As4 Ga1 N1 Sb4 (I$\bar{4}$, #82) by DFT-PBEsol → cell volume 468.4 Å³, number of atoms in the cell 20, volume per atom 23.42 Å³
K1 Li1 Se2 Zn1 (I$\bar{4}$m2, #119) by PET-OMat-S (machine-learned potential) → cell volume (Z = 2) 240.2 Å³